Calculated properties

CoRh4 [I4/m, No. 87] by v2-sregTM (remark: another spin order may be lower) => magnetic moment 2.39 μB per formula unit
Cs4RhPtF12 [P-3m1] by GGA-PBE (remark: another spin order may be lower) => total magnetic moment 1.00 μB/formula unit